Simulation summary

Formula  Space group  System  Method  Remark  Result  experimental value
PtSc2Zn  P4/mmm, No. 123  -  r2SCAN  -  states at Fermi level with spin-orbit coupling 0.54 per eV per atom; cohesive energy with spin-orbit coupling 4.53 eV/atom  -
CN4Ta5  R-3m, No. 166  (01-12) surface plane  r2SCAN  -  work function 5.00 eV  -
AuNbS2  P-6m2, No. 187  -  r2SCAN  -  states at Fermi level with spin-orbit coupling 0.05 per eV per atom  -
La4Sn3  I-43d, No. 220  -  r2SCAN  -  volume 34.1 Å³/atom  -
Ag4Mg2ScY  R-3m, No. 166  -  r2SCAN  -  interband ε2 (3 eV) 6.6; interband ε2 (5 eV) 7.6  -
La2ScRh4Sn3  P-4m2  -  r2SCAN  -  plasma frequency 3.12 eV; rms Fermi velocity 3.46 ×10⁵ m/s; resistivity times mean free path 19.3 ×10⁻¹⁶ Ω m²; lowest plasma frequency 2.39 eV; highest plasma frequency 3.43 eV; resistivity times mean free path along best axis 16.0 ×10⁻¹⁶ Ω m²  -
Na4HgP2  R-3m  Na on Hg's site, in the growth that favours it most  r²SCAN+rVV10 with HSE06 band edges  further charges may be stable  formation energy with Fermi level at valence band top (charge 0) 1.34 eV; formation energy with Fermi level at valence band top (charge -1) 2.00 eV  -
NaCN2H  Pbcm, No. 57  -  r²SCAN+rVV10  -  shear modulus 18 GPa; Young's modulus 46 GPa  -
As2H3LiO7  C2/m, No. 12  -  r2SCAN  without LO-TO splitting  highest zone-center phonon 3553 cm-1  -
Al5O6(BO3)  Cmc21  at 300 K  r2SCAN  -  frequency below which heat is carried in 100 nm grains (50%) 120 cm-1; frequency below which heat is carried in 100 nm grains (90%) 380 cm-1  -
CoCu2InPd  P3m1, No. 156  same cell size and shape as CoPdAu2In  AM05  -  magnetic moment 0.39 μB/atom  -
CuNaTe3Th  Cmcm, No. 63  -  r²SCAN+rVV10  -  energy above hull 7 meV/atom; cohesive energy 4.24 eV/atom; density 6.45 g/cm³; formation energy with spin-orbit coupling -1.050 eV/atom  -
AgCd  I4_1/amd, No. 141  -  HSE06  -  calculated band gap 0.00 eV  AgCd (Pm-3m): band gap 0 eV (metallic, no gap)
HI2U  R3m, No. 160  -  r²SCAN+rVV10  -  formation energy -1.04 eV/atom  -
Na(O2)2  P4/mbm  -  r2SCAN  -  electron mass (in the ab plane) 6.4 m_e  -
Ge2Pd7Te  I4/mmm, No. 139  -  r2SCAN  -  unscreened plasma energy of free electrons 4.84 eV; least unscreened plasma energy over polarisations 3.92 eV; lowest plasmon 13.36 eV; plasmonic quality −ε1/ε2 at 633 nm 0.19; sunlight absorbed by an opaque piece 40 %; daylight through a 10 nm film 27 %  -